DFT results

Q: What does DFT-PBEsol give for iridium boride (IrB) [Pnma, orthorhombic]?
A: The unit cell volume (8 atoms) is 88.72 Å³ and the volume per atom is 11.09 Å³.

Q: What does DFT-r2SCAN give for V3Ag2 intermetallic [I4/mmm, tetragonal]?
A: The volume of the unit cell (10 atoms) is 148.8 Å³.

Task: estimate the DFT-PBEsol result for Zn2Ru6SiGe3 [I4mm, tetragonal].
Answer: unit cell volume (24 atoms) 316.6 Å³

Q: What does DFT-PBEsol give for CuPdSn intermetallic [I4/mmm, tetragonal]?
A: The volume of the unit cell (12 atoms) is 195.8 Å³ and the volume per atom is 16.32 Å³.

Q: What does PET-OMat-S (machine-learned potential) give for Mg5In3 intermetallic [P3m1, trigonal]?
A: The unit cell volume is 194.4 Å³ and the number of atoms in the cell is 8.

Q: What does PET-OMAD-S+D3(BJ) (machine-learned potential) give for Al3PAsSb [P3m1, trigonal]?
A: The unit cell volume (24 atoms) is 557.6 Å³.

Task: estimate the DFT-r2SCAN result for yttrium rhodium germanide (YRh2Ge2) [I4/mmm, tetragonal].
Answer: cell volume 174.0 Å³ and number of formula units Z 2

Task: estimate the r2SCAN+rVV10 result for Ga2HgSe2Te2 [C2, monoclinic].
Answer: unit-cell volume 402.4 Å³ and number of formula units Z 2

Task: estimate the DFT-r2SCAN result for TiNiPd2 [P63/mmc].
Answer: unit cell volume (Z = 6) 329.8 Å³

Q: What does DFT-PBEsol give for plutonium antimonide (PuSb) [P4/mmm, tetragonal]?
A: The unit-cell volume is 49.93 Å³ and the number of formula units Z is 1.

Task: estimate the DFT-r2SCAN result for potassium gold copper telluride (K2AuCuTe2) [P-6m2, hexagonal].
Answer: unit cell volume 181.7 Å³ and number of atoms in the cell 6

Q: What does DFT-HSE06 give for copper zinc rhodium oxide (CuZnRhO3) [R3m, rhombohedral]?
A: The volume of the unit cell (hexagonal axes) is 212.0 Å³ and the number of formula units Z is 3.